Calculated properties

formula	symmetry	functional	average nearest-neighbor distance around Ca (CN = 6) [Å]
Ti3Ca2BaF18	Immm, orthorhombic	r²SCAN	2.301